First-principles data

At the r2SCAN+rVV10 with HSE06 band edges level, Al on Te's site in AgAlTe2 in I-42d shows a 0–0 transition energy for electron capture starting from charge state 0 of 1.12 eV, a relaxation energy E_rel (electron capture, initial charge 0) of 0.13 eV, a mean phonon energy ħω for electron capture at q = 0 of 31 meV, a configuration-coordinate crossing-point barrier for electron capture by the 0 charge state of 1.92 eV, a PL band maximum ħω_max for radiative capture of a CBM electron in charge state 0 of 0.99 eV and an emission FWHM at 300 K for electron capture in charge state 0 of 0.20 eV.
At the r2SCAN+rVV10 level, MnRb2Se6U2 in C2/m, monoclinic shows a magnitude of the spin contribution to the manganese magnetic moment in the presence of SOC of 4.45 Bohr magnetons, a magnitude of the spin contribution to the uranium magnetic moment in the presence of SOC of 1.92 Bohr magnetons and a spin contribution to the total magnetic moment with SOC of 8.77 μB per formula unit.
According to r2SCAN, AlPd9Sn2 in P4/mmm, tetragonal has a Fermi-level DOS projected onto Pd 4d orbitals (per eV per Pd atom) of 0.61, a Fermi-level DOS projected onto Al 3p orbitals (per eV per Al atom) of 0.16, a Fermi-level DOS projected onto Sn 5s orbitals (per eV per Sn atom) of 0.12 and a Fermi-level DOS projected onto Sn 5p orbitals (per eV per Sn atom) of 0.23.
At the r2SCAN+rVV10 shifted to the HSE06 gap level, C13H5Cl4N2S in P-1 shows a direct optical absorption coefficient α at λ = 589 nm of 0.021 per μm.